DFT results

[BEEF-vdW] ordered PbSe0.5S1.5 (Fmm2): E_f = -0.4 eV/atom
[r2SCAN with HSE06 band edges] BiNbO4 (P-1), oxygen self-interstitial (remark: further charges may be stable): trap level E_t − E_v (0/2-) = 1.25 eV, trap depth E_c − E_t (0/2-) = 2.60 eV
[r2SCAN] Fe5Co2 (I4/mmm): imaginary part of the dielectric constant due to interband transitions at 3 eV = 17, imaginary part of the dielectric constant due to interband transitions at 5 eV = 5.4
[r2SCAN+rVV10] AgCuSn2Se4 (Fmm2): principal component of the electric field gradient at the silver site = -5.41 ×10²¹ V/m², η_Q(Ag) = 0.51, principal component of the electric field gradient at the copper site = -2.23 ×10²¹ V/m², η_Q(Cu) = 0.79, magnitude of the Cu quadrupole coupling constant = 11.9 MHz, highest-frequency Cu NQR line = 6.54 MHz
[HSE06] LaAlSeS (Pm), -0.8% equibiaxial strain in (001): cell volume per atom = 23 Å³ per atom
[r2SCAN+rVV10 with HSE06 band edges] Fm-3m TaC(100) on C2/m As2Te3(001) (remark: this method failed a lab check: a barrier's change between two metals on one substrate): n-type SBH = 0.332 eV, p-type SBH = 0.333 eV
[HSE06] ErSeF (Pnma) (remark: 4f levels left out): calculated direct band gap = 2.90 eV
[PET-OMat-S (machine-learned potential)] SrRhGeSi2 (I4mm): lowest optical phonon frequency at Γ (imaginary shown as negative) = 114.3 cm-1